Simulation summary

Formula	Symmetry	Functional	Remark	Result
Fe9Ga7O24	P1	r²SCAN+U	-	net magnetic moment 0.00 μB per formula unit
Ba2LuAsO6	Fm-3m	HSE06	-	net moment per formula unit 0.00 μB
Nb3W5	Im-3m	r2SCAN	-	net magnetic moment 0.00 μB per formula unit
V3O4F2	Pc	r²SCAN+U	-	net magnetic moment 5.00 μB/formula unit
hexagonal mercury oxide	-	r²SCAN+rVV10	-	magnetic moment 0.00 μB/formula unit
CrGaSe3	Cmc21	rev-vdW-DF2	other calculations of this phase find no net moment	total spin moment per formula unit 3.0 μB
YMn2GeSi	I4mm	PBEsol+SOC	other calculations of this phase find no net moment	magnetic moment 3.56 μB per formula unit
Li5VO5	C2/c	PBE+U	-	net moment 0.00 μB/formula unit